First-principles data

Calculations on Sc3Pd5 in Cmmm with DFT-r2SCAN yield a Sc 3d electron count per atom (filled states) of 1.7, a centre of gravity of the occupied Sc 3d states with respect to the Fermi energy of -2.92 eV, a Pd 4d electron count per atom (filled states) of 9.3 and a centre of gravity of the occupied Pd 4d states with respect to the Fermi energy of -3.66 eV.
With DFT-r2SCAN, we obtain for Sr11Zn4In9 in Cmmm a Zn 3d electron count per atom (filled states) of 10, a centre of gravity of the occupied Zn 3d states with respect to the Fermi energy of -7.44 eV, an In 5s electron count per atom (filled states) of 1.6, a centre of gravity of the occupied In 5s states with respect to the Fermi energy of -5.12 eV, an In 5p electron count per atom (filled states) of 2.9 and a centre of gravity of the occupied In 5p states with respect to the Fermi energy of -1.38 eV.